Simulation summary

Calculations on Ca2HgSe3 (space group Cc) with ensemble Monte Carlo (on r2SCAN's valleys corrected by HSE06) yield an electron v$_d$,max of 1.02 10⁷ cm/s, an E-field to attain 90% of max. electron velocity of 77 kV/cm, an electron mobility parallel to the electric field (Monte Carlo) of 150 cm²/(V s), an average carrier energy for electrons under a 100 kV/cm applied field of 0.176 eV, an average electron velocity over the first 50 nm at 100 kV/cm of 1.06 10⁷ cm/s and an electron drift velocity v$_d$ at E = 100 kV/cm of 1.02 10⁷ cm/s.

With ensemble Monte Carlo (on r2SCAN's valleys corrected by HSE06), we obtain for orthorhombic Be$_3$TeSe$_2$ (space group Cmc2$_1$, orthorhombic) (bands: hse06, direction: fastest, kelvin: 300, field: 100, length: 50) an electron v$_d$,max of 1.33 10⁷ cm/s, an E-field to attain 90% of max. electron velocity of 240 kV/cm, an electron drift velocity v$_d$ at E = 100 kV/cm of 0.93 10⁷ cm/s, an average carrier energy for electrons under a 100 kV/cm applied field of 0.101 eV, an average electron velocity over the first 50 nm at 100 kV/cm of 0.91 10⁷ cm/s and an electron mobility parallel to the electric field (Monte Carlo) of 270 cm²/(V s).